compound & symmetry & functional & result \\
\hline
In2TeS & P3m1 & hybrid DFT (HSE06) & calculated least direct gap 2.03 eV; calculated band gap with spin-orbit coupling 1.13 eV \\
K2CeAu2Se4 & C2/m & hybrid DFT (HSE06) & calculated least direct gap 1.04 eV; calculated band gap with spin-orbit coupling 0.78 eV; calculated least direct gap with spin-orbit coupling 0.94 eV \\
Co$_3$VSe$_2$S$_2$ & Cmm2 & hybrid DFT (HSE06) & calculated least direct gap 1.78 eV \\
vacancy-ordered double perovskite I$_6$PdRb$_2$ & - & hybrid DFT (HSE06) & calculated least direct gap 0.41 eV; calculated band gap with spin-orbit coupling 0.33 eV; calculated least direct gap with spin-orbit coupling 0.52 eV \\
Co(H$_2$SeO$_3$)$_2$Cl$_2$·2H$_2$O & P2$_1$/c & r2SCAN+U+rVV10 & calculated least direct gap 3.67 eV \\
CuPtF$_6$ & P$\bar{1}$ & hybrid DFT (HSE06) & calculated least direct gap 3.14 eV; density 6.05 g/cm³; energy above competing phases -69 meV/atom \\
RbSrVS$_4$ & P2$_1$/m & hybrid DFT (HSE06) & calculated least direct gap 2.46 eV; calculated band gap with spin-orbit coupling 2.42 eV \\
Ba$_2$CaP$_2$ & Ibam & hybrid DFT (HSE06) & calculated least direct gap 1.15 eV \\